DFT (r2SCAN) run on La4Ga2C in I4/mmm finished: optical absorption per unit volume of a small spherical particle in water between 400 and 700 nm = 17 μm²/μm³, optical absorption per unit volume of a small spherical particle in water between 700 and 1350 nm = 3.8 μm²/μm³
DFT (r2SCAN) run on BaMg3In3 in Pmmn finished: optical absorption per unit volume of a small spherical particle in water between 400 and 700 nm = 11 μm²/μm³, optical absorption per unit volume of a small spherical particle in water between 700 and 1350 nm = 3.5 μm²/μm³